trigonal NiTe6Ti2 [P-3m1], partner: CaF2(111) | r2SCAN+rVV10 with HSE06's edges | n-type Schottky barrier height on CaF2(111) (r2SCAN+rVV10 with HSE06 band edges) 4.94 eV | r2SCAN+rVV10 p-type SBH with CaF2(111) using band edges from HSE06 4.58 eV